HSE gives germanium substituting for yttrium neighboring hafnium substituting for yttrium (GeY–HfY) in cubic Y2O3 a transition level above valence band (+2/0) of 3.31 eV, a transition level below conduction band (+2/0) of 2.35 eV, a transition level above valence band (0/-1) of 4.80 eV, a transition level below conduction band (0/-1) of 0.86 eV, a transition level above valence band (-1/-2) of 5.08 eV and a transition level below conduction band (-1/-2) of 0.58 eV.

r2SCAN+rVV10 gives tetragonal copper indium diselenide (110) covered by trigonal silica(01-11), coincidence cell 2 a shortest distance across of 1.88 Å.

r2SCAN with HSE06 band edges gives nitrogen substituting for oxygen (NO) in Nb2P4O15 in P21, #4 (site 2a at 0.48 0.77 0.72, in the growth that favours it most) a formation energy with Fermi level at valence band top (charge +2) of -1.45 eV, a formation energy with Fermi level at valence band top (charge 0) of 3.01 eV and a formation energy with Fermi level at valence band top (charge -1) of 5.42 eV.

r2SCAN+U+rVV10 gives MnVCl6 in P1, #1 a site moments (Mn) of 3.87 μB and a site moments (V) of 1.67 μB.

r2SCAN shifted to the HSE06 gap predicts that AgHf(BO3)2 in C2/c, #15 has a refractive index at long wavelengths of 2.23, an electronic permittivity of 4.99, a refractive index at 589 nm of 2.09, a birefringence at long wavelengths of 0.564, a birefringence at 589 nm of 1.301 and an onset of direct absorption at 1 per μm of 1.89 eV.

r²SCAN predicts that V4WMo4 in I4/mmm, #139 has a mean Bader charge (V) of 0.60 e, a mean Bader charge (W) of -0.83 e and a mean Bader charge (Mo) of -0.39 e.

rVV10 predicts that a sheet of AgC2S2O6F6 in P-1 (1 layer) has a cleavage energy of 0.2 J/m².

r2SCAN+rVV10 shifted to the HSE06 gap predicts that Cs8Au3I4 in C2/m, #12 has a computed onset above band gap of 0.31 eV, an onset of direct absorption at 10 per μm of 3.64 eV, a direct absorption at 589 nm of 1.4 per μm and an efficiency of an ideal solar cell 0.5 μm thick by direct absorption of 1.0 %.

r2SCAN+U+rVV10 predicts that CsFe2Br8 in C2/m has a states at the Fermi level per eV per atom of its element (Fe 3d) of 0.021 and a states at the Fermi level per eV per atom of its element (Br 4p) of 0.15.

r2SCAN+rVV10 predicts that cubic cuprous oxide (110) covered by orthorhombic calcium metaborate (001) has a shortest distance across of 1.88 Å.

r²SCAN gives BiSc2NbO8 in Cmmm, #65 an elastic constant (C11) of 430 GPa, an elastic constant (C12) of 18.0 GPa, an elastic constant (C13) of 136 GPa, an elastic constant (C22) of 317 GPa, an elastic constant (C23) of 128 GPa and an elastic constant (C33) of 377 GPa.

GGA-PBEsol predicts that Ti2Co3RhIn2 in P4/nmm, #129 has a volume of 14 Å³ per atom.

r²SCAN gives Ba2AgGe3 in Fddd, #70 a volume of 28 Å³ per atom.

r2SCAN+D4 gives β′-As2Te3 in P21/m a shear modulus of 18 GPa and a Young's modulus of 44 GPa.

r²SCAN gives Ho2InGe2 in P4/mbm, #127 a mean Bader basin volume (Ho) of 17.5 Å³, a mean Bader basin volume (In) of 26.6 Å³ and a mean Bader basin volume (Ge) of 24.9 Å³.

r2SCAN+rVV10 predicts that LiNb2OTe4Cl10 in P1, #1 has a field gradient Vzz (Li) of -0.06 ×10²¹ V/m², a field gradient's asymmetry (Li) of 0.98, a quadrupole coupling size (Li) of 0.059 MHz, a highest NQR line (Li) of 0.034 MHz, a field gradient Vzz (O) of 1.45 ×10²¹ V/m² and a field gradient's asymmetry (O) of 0.09.

r2SCAN+rVV10 gives Pd2AuBi in Fm-3m, #225 a formation energy of -0.2 eV per atom.

HSE gives Li on Sr's site in SrTiO3 in P4mm (remark: By its imaginary polar vibration the perfect crystal would distort at 0 K, and these numbers are for the undistorted form) a transition level above valence band (+1/-1) of 0.56 eV and a transition level below conduction band (+1/-1) of 2.80 eV.

r²SCAN gives GaAl7P8 in P3m1, #156 a lowest optical phonon at the zone centre (negative if imaginary) of 47.47 cm⁻¹, a mean lattice thermal conductivity at 300 K of 57.77 W/(m K), a lattice thermal conductivity across the c axis at 300 K of 69.41 W/(m K), a lattice thermal conductivity along the c axis at 300 K of 34.48 W/(m K) and a mean lattice thermal conductivity at 300 K with a single isotope of each element of 58.24 W/(m K).

r²SCAN gives the (100) surface of YRhO3 in Pnma (ending in 2 O over Y) a filled surface states above valence top of 0.13 eV, an empty surface states below conduction bottom of 0.54 eV and a tensile surface stress averaged over directions of 0.7 N/m.

r²SCAN predicts that CoRuZnGa in I-4m2, #119 has an interband ε2 (3 eV) of 11 and an interband ε2 (5 eV) of 7.2.

HSE predicts that InGa5AlSb7 in R3m, #160 has a volume of 30 Å³ per atom.

r²SCAN predicts that YPt2GeSi in P4/nmm has a permittivity at 633 nm (ε1) of -1.6 and a permittivity at 633 nm (ε2) of 11.

PET-OMat-S (machine-learned potential) predicts that KInTe2 in I4/mcm has an elastic constant C44 of 4.74 GPa, a Poisson's ratio (Hill average) of 0.291, a longitudinal speed of sound in a polycrystal of 2.338 km/s, a transverse speed of sound in a polycrystal of 1.270 km/s and an elastic Debye temperature of 127.2 K.

r²SCAN predicts that TiCo3 in R-3m, #166 has a resistivity times mean free path along worst axis of 16.2 ×10⁻¹⁶ Ω m² and a spin polarisation of current of 14 %.

r2SCAN+rVV10 gives Fr2NaYbAt6 in Fm-3m a field gradient's asymmetry (At) of 0.00.

r2SCAN with HSE06 band edges gives fluorine substituting for selenium (FSe) in Cu2MgSiSe3S in Cm, #8 (site 4b at 0.12 0.23 0.74, in the growth that favours it most) a formation energy with Fermi level at valence band top (charge +1) of 1.09 eV, a formation energy with Fermi level at valence band top (charge 0) of 2.85 eV and a formation energy with Fermi level at valence band top (charge -1) of 3.94 eV.

r2SCAN + SOC gives C13H13N3O in Pc, #7 a valence spin splitting of 0.00 meV and a conduction spin splitting of 0.00 meV.

r²SCAN gives Hf4GeC3 in P63/mmc, #194 a mean interband ε2 from 800 to 2500 nm of 21.

HSE gives K3CuO3 in P-1 a computed band gap of 2.7 eV.

r2SCAN+rVV10 predicts that C18H17Cl2NO5 in P1, #1 has an elastic constant (C24) of 1.4 GPa, an elastic constant (C25) of 0.5 GPa, an elastic constant (C26) of 0.4 GPa, an elastic constant (C34) of 0.8 GPa, an elastic constant (C35) of 0.5 GPa and an elastic constant (C36) of 0.6 GPa.

r2SCAN+U+rVV10 predicts that Fe2(C2O4)(HPO4)2·4H2O in P21/c has a hole mass (at 12° from [101]) of 19 m_e and a hole mass (along b) of 25 m_e.